[DFT (r2SCAN)] K2IrOs3O12 (C2, monoclinic): minimum Os–O interatomic distance = 1.86 angstrom, minimum Ir–O interatomic distance = 1.94 angstrom, minimum K–O interatomic distance = 2.82 angstrom
[DFT (r2SCAN)] Sr2Pt12Ge7 (P-6, hexagonal): minimum Pt–Ge interatomic distance = 2.40 angstrom, minimum Sr–Ge interatomic distance = 3.17 angstrom
[r2SCAN+rVV10] C20H15N2OP (P-1, triclinic): minimum C–H interatomic distance = 1.08 angstrom, minimum C–N interatomic distance = 1.31 angstrom, shortest C–C distance = 1.37 angstrom, minimum P–O interatomic distance = 1.49 angstrom
[DFT (r2SCAN)] MgZrInGa (Pmmm, orthorhombic): minimum Mg–In interatomic distance = 2.99 angstrom, minimum Zr–Ga interatomic distance = 2.99 angstrom